Calculations on cubic ruthenium rhodium phosphide (RuRhP) [F-43m, #216] with DFT-PBEsol yield a lowest ω_opt(Γ) (< 0 if imaginary) of 217.3 cm^-1.
Calculations on hexagonal titanium chromium phosphide (TiCr6P4) [P-6m2, #187] with DFT-r2SCAN yield a largest local spin moment inside an integration sphere of 2.43 μ_B.
Calculations on monoclinic intermetallic V4Mo3Cr2 [C2/m, #12] with DFT-r2SCAN yield a ratio of absorption cross-section to particle volume for a small sphere suspended in water at wavelengths of 400 to 700 nm of 9.5 μm²/μm³ and a ratio of absorption cross-section to particle volume for a small sphere suspended in water at wavelengths of 700 to 1350 nm of 3.8 μm²/μm³.
Calculations on rhombohedral lead germanide (Pb3Ge7) [R3m, #160] (on the lattice of Sn3Ge7) with DFT-r2SCAN (remark: without LO-TO splitting) yield a top zone-centre optical mode of 278 cm^-1.
With r2SCAN+rVV10, we obtain for triclinic RaAl2(CO3)2(OH)4·3H2O [P-1, #2] an average Ra Bader charge of 1.73 e, an average Al Bader charge of 2.60 e, an average H Bader charge of 0.63 e, an average C Bader charge of 2.36 e and an average O Bader charge of -1.38 e.
With r2SCAN+rVV10, we obtain for orthorhombic Hf3BeSi2Te [Cmcm, #63] a volume of 18.2 Å³ per atom.
Calculations on Sc2Zn3Al3 [Amm2] with DFT-r2SCAN yield a plasma energy ħω_p of 4.50 eV, an rms band velocity at the Fermi level of 5.77 ×10⁵ m/s, a ρ·λ of 15.4 ×10⁻¹⁶ Ω m², a lowest Drude plasma frequency of 4.16 eV, a plasma frequency along the direction where it is highest of 4.91 eV and a ρλ along the most favorable axis of 11.0 ×10⁻¹⁶ Ω m².
With DFT-r2SCAN, we obtain for hexagonal intermetallic Ni2NbSn [P6_3/mmc, #194] a reflectance (λ = 450 nm) of 55 %, a reflectance (λ = 550 nm) of 55 %, a reflectance (λ = 633 nm) of 56 % and a reflectance (λ = 650 nm) of 56 %.